First-principles data

1. rhombohedral LaHf₂Fe₉ in R3̄m: r²SCAN with spin–orbit coupling magnetic hardness parameter 1.10, bound on the energy product 295 kJ/m³, spin magnetisation 1.22 T